Calculated properties

r2SCAN+U+rVV10 gives Li4MnCl5 [P4/nmm] a conventional cell volume of 344.2 Å³ and a number of atoms in the cell of 20.